La2Pd6SnB (R-3m, #166) by r2SCAN meta-GGA -> number of electrons in occupied 5d states per La atom 1.9, La 5d-band center vs. E_F (occupied states) -2.68 eV, number of electrons in occupied 4f states per La atom 0.2, La 4f-band center vs. E_F (occupied states) -2.40 eV, number of electrons in occupied 4d states per Pd atom 9.2, Pd 4d-band center vs. E_F (occupied states) -3.30 eV